Computed values

ZnTe(110)/CuInTe2(110) interface by r2SCAN+rVV10 with HSE06 band edges (remark: this method missed its lab check) => conduction band offset of ZnTe with respect to CuInTe2 0.83 eV
F-43m CdS(110) on F-43m ZnTe(110) by r2SCAN+rVV10 with dielectric-dependent hybrid r2SCAN band edges (remark: this method missed its lab check) => conduction band offset of CdS with respect to ZnTe -1.13 eV